{"formula": "ScGaSb2", "sg": "Pmn21", "xc": "r2SCAN+rVV10", "unit cell volume [Å³]": 215.4, "number of atoms in the cell": 8}
{"formula": "Ni3Fe(PO4)4", "sg": "Pm", "xc": "r2SCAN+U", "unit cell volume [Å³]": 258.5, "number of formula units Z": 1}
{"formula": "rhombohedral CaRh₃Ge₇", "sg": "R3̄c", "xc": "r2SCAN", "unit cell volume (hexagonal axes) [Å³]": 1111, "number of formula units Z": 6, "volume per atom [Å³]": 16.83}
{"formula": "orthorhombic RbZnAuTe₂", "sg": "Cmme", "xc": "CHGNet 0.3.0 (machine-learned potential)", "unit cell volume (20 atoms) [Å³]": 711.2}
{"formula": "orthorhombic Nb₆O", "sg": "Fddd", "xc": "r2SCAN", "unit cell volume (56 atoms) [Å³]": 920.6}
{"formula": "tetragonal DyBi₂O₄Cl", "sg": "P4/mmm", "xc": "SevenNet-l3i5 (machine-learned potential)", "unit cell volume [Å³]": 137.9, "number of atoms in the cell": 8}
{"formula": "cubic TmSc₃O₆", "sg": "Ia3̄", "xc": "r2SCAN", "unit cell volume (Z = 8) [Å³]": 992.8}
{"formula": "trigonal La₅YO₉", "sg": "P31m", "xc": "OFR2", "unit cell volume (Z = 1) [Å³]": 232.9}
{"formula": "CoPdNi4", "sg": "F-43m", "xc": "HSE06", "remark": "doubtful", "unit cell volume (Z = 4) [Å³]": 301.4}
{"formula": "monoclinic ordered Ge₁.₂₅Si₀.₇₅C", "sg": "Pm", "xc": "PBE", "unit cell volume (12 atoms) [Å³]": 181.1}
{"formula": "orthorhombic CaCuPt₄", "sg": "Cmmm", "xc": "PET-OMAD-S (machine-learned potential)", "unit cell volume (12 atoms) [Å³]": 204.7}
{"formula": "Nb4HgAlC2", "sg": "Amm2", "xc": "PBEsol", "unit cell volume [Å³]": 238.3, "number of formula units Z": 2}
{"formula": "rhombohedral Ca₂BiS", "sg": "R3̄m", "xc": "r2SCAN", "unit cell volume (hexagonal axes, Z = 3) [Å³]": 334.2}
{"formula": "orthorhombic CaY₂S₃", "sg": "Immm", "xc": "r2SCAN", "unit cell volume [Å³]": 258.4, "number of formula units Z": 2}
{"formula": "Sr2Bi2O5", "sg": "P21/m", "xc": "r2SCAN", "unit cell volume (18 atoms) [Å³]": 341.3}
{"formula": "zircon-type LaVO₄", "xc": "SOGGA", "unit cell volume [Å³]": 356.3, "number of formula units Z": 4}
{"formula": "Ir5CuAl4", "sg": "P4/mmm", "xc": "PBEsol", "unit cell volume (Z = 1) [Å³]": 132.2, "volume per atom [Å³]": 13.22}
{"formula": "monoclinic TlTaO₄", "sg": "P2/c", "xc": "SevenNet-l3i5+D3(BJ) (machine-learned potential)", "unit cell volume [Å³]": 156.0, "number of formula units Z": 2}
{"formula": "monoclinic Bi₂ZnFe₂O₇", "sg": "P2₁", "xc": "r2SCAN+rVV10", "unit cell volume [Å³]": 332.2, "number of formula units Z": 2}
{"formula": "trigonal Li₃LuAs₂", "sg": "P3̄m1", "xc": "PBEsol", "unit cell volume [Å³]": 98.24, "number of atoms in the cell": 6, "volume per atom [Å³]": 16.37}
{"formula": "trigonal MnI₂", "sg": "P3̄m1", "xc": "PBE0", "unit cell volume (3 atoms) [Å³]": 114.7, "volume per atom [Å³]": 38.24}
{"formula": "orthorhombic LaRuSn₂", "sg": "Cmcm", "xc": "r2SCAN", "unit cell volume (Z = 4) [Å³]": 377.4, "volume per atom [Å³]": 23.59}
{"formula": "monoclinic As₃AlN₃Sb", "sg": "Cm", "xc": "r2SCAN-L", "unit cell volume [Å³]": 275.7, "number of formula units Z": 2}
{"formula": "B2 MgLi", "sg": "Pm-3m", "xc": "PBEsol", "unit cell volume (Z = 1) [Å³]": 39.97, "volume per atom [Å³]": 19.98}